Computed values

[r2SCAN and r2SCAN+rVV10] Au2BaS2 (space group No. 141): ε_∞ = 5.95, ε_ion = 7.12, refractive index (RI) = 2.44, birefringence Δn = 0.019, optical reflectivity at photon energies below E_g = 0.175, electronic polarizability volume = 19.6 Å³ per formula unit
[vdW-DF3-opt1] ordered YSc0.5In0.5N2 (space group No. 123), (001) in-plane biaxial strain of +3% (remark: without LO-TO splitting): highest optical phonon frequency at Γ = 512 cm-1
[r2SCAN+D3(BJ)] Zn2CuRu(11-20) surface (space group No. 166), 13.4 Å thin film: near-Fermi-level density of states (DOS, window half-width ≈ 0.2 eV) = 0.541 states/eV per atom
[DFT (r2SCAN)] Rh5Ge3(100) surface (space group No. 55): adsorption energy E_ads of H at the r2SCAN level = -0.13 eV, r²SCAN adsorption energy of CH3 = 0.56 eV, ΔE(H*) − ΔE(CH3*) computed with r2SCAN = -0.69 eV
[DFT (r2SCAN)] Zn6ScY (space group No. 123): unscreened intraband plasma energy = 5.56 eV, lowest-energy plasmon = 13.67 eV, total solar absorptance of an opaque surface = 44 %, visible light transmittance of a 10 nm film = 19 %, hyperbolic spectral bandwidth Δ(ħω) = 0.00 eV, mean imaginary part of the interband dielectric function from 800 to 2500 nm = 11
[r2SCAN+rVV10] tetragonal In (101)/monoclinic NbAs2 (10-1): work of separation W_sep = 1.19 J/m2, shortest film–substrate distance = 2.75 Å, CPD = -1.18 eV
[DFT (r2SCAN)] HgVF6 (space group R-3): hole effective mass along c = 46 m₀
[DFT (r2SCAN)] ZnRh2Ni6 (space group No. 12): elastic stiffness constant C11 = 335 GPa, elastic stiffness constant C12 = 174 GPa, elastic stiffness constant C13 = 129 GPa, elastic stiffness constant C22 = 284 GPa, elastic stiffness constant C23 = 181 GPa, elastic stiffness constant C33 = 325 GPa
[r2SCAN + SOC] lithium niobate-type magnesium titanium trioxide, positive charge carriers (holes): S (900 K, doping 1e+18 cm⁻³) = 873 μV/K, S (900 K, doping 1e+19 cm⁻³) = 674 μV/K, S (900 K, doping 1e+20 cm⁻³) = 476 μV/K, S (900 K, doping 1e+21 cm⁻³) = 283 μV/K
[DFT (r2SCAN)] TaMnAgS4 (space group No. 74): nearest-neighbour Ta–S distance = 2.45 Å, nearest-neighbour Ag–S distance = 2.46 Å, nearest-neighbour Mn–S distance = 2.47 Å
[r2SCAN+rVV10 shifted to the HSE06 gap] C34H32N2S2 (space group No. 2): calculated absorption onset energy minus bandgap = 0.01 eV, threshold energy for direct absorption of 10 per micrometer = 2.45 eV, direct absorption coefficient at 589 nm = 0.00 per μm, ideal solar cell efficiency for a 0.5 μm thick absorber with direct absorption only = 12.9 %
[DFT (r2SCAN)] Ga3Ir2 (space group No. 116): volume = 15.5 Å3/atom
[DFT (r2SCAN)] Heusler SnNbCo2: shear modulus of elasticity = 85 GPa, E = 222 GPa
[r2SCAN+rVV10 and r2SCAN] Cs2AgAuCl6 (space group I4/mmm): electron–LO-phonon coupling constant α_e = 0.995, electron-polaron binding energy E_b = 13 meV, polaron mass for electrons = 0.42 m₀, hole Fröhlich coupling constant = 0.787, h⁺ polaron binding energy = 10 meV, effective mass of the hole polaron = 0.53 m₀
[DFT (r2SCAN)] RuY2O6 (space group No. 14): magnetic moment = 0.00 Bohr magnetons per atom
[r2SCAN+rVV10 shifted to the HSE06 gap] Rb2BaSrCl6 (space group P21/c): threshold energy for direct absorption of 1 per micrometer = 6.76 eV, calculated absorption onset energy minus bandgap = 0.06 eV, threshold energy for direct absorption of 10 per micrometer = 7.51 eV, direct absorption coefficient at 589 nm = 0.00 per μm, ideal solar cell efficiency for a 0.5 μm thick absorber with direct absorption only = 0.0 %